Calculated properties

| formula | symmetry | functional | remark | result |
|---|---|---|---|---|
| Sn2AlTaO6 | P4/mmm | MS2 | - | volume of the conventional unit cell 119.1 Å³; number of formula units Z 1 |
| tetragonal CrAsSiO | P4/nmm, no. 129 | CHGNet 0.3.0 (machine-learned potential) | doubtful: it relaxed to a cell whose proportions differ from the given one's by over 8% | volume of the conventional unit cell 155.9 Å³; number of atoms in the cell 8; volume per atom 19.49 Å³ |
| Mg3ZnGe2O8 | Cm | r2SCAN | - | volume of the conventional unit cell 264.3 Å³; number of atoms in the cell 28 |
| tetragonal Hf-Zr-In compound HfZrIn<sub>6</sub> | I4mm, no. 107 | PET-OMat-S (machine-learned potential) | - | volume of the conventional unit cell 366.9 Å³; number of formula units Z 2 |
| trigonal strontium ruthenium cobalt oxide SrRuCoO<sub>6</sub> | P312, no. 149 | PBEsol | - | volume of the conventional unit cell 114.5 Å³; number of formula units Z 1; volume per atom 12.72 Å³ |
| rhombohedral silver bromide Ag<sub>2</sub>Br<sub>3</sub> | R-3c, no. 167 | r2SCAN+rVV10 | - | volume of the conventional unit cell (hexagonal axes) 772.5 Å³; number of atoms in the cell 30 |
| cubic ordered Mg<sub>0.5</sub>Zn<sub>0.5</sub>Ag | Fm-3m, no. 225 | PBE | - | volume of the conventional unit cell 274.4 Å³; number of atoms in the cell 16 |
| orthorhombic Ag-Al compound Ag<sub>2</sub>Al<sub>3</sub> | Immm, no. 71 | r2SCAN | - | volume of the conventional unit cell 163.5 Å³; number of formula units Z 2; volume per atom 16.35 Å³ |
| tetragonal CmMnPO | P4/nmm, no. 129 | r2SCAN | - | volume of the conventional unit cell (8 atoms) 135.0 Å³; volume per atom 16.88 Å³ |
| YMn3GaGe | P-6m2 | r2SCAN | - | volume of the conventional unit cell 106.1 Å³; number of formula units Z 1; volume per atom 17.68 Å³ |
| bcc Ta | - | PBEsol | - | volume of the conventional unit cell (2 atoms) 35.36 Å³ |
| cubic barium phosphide Ba<sub>2</sub>P | Fm-3m, no. 225 | HSEsol | - | volume of the conventional unit cell 434.5 Å³; number of atoms in the cell 12 |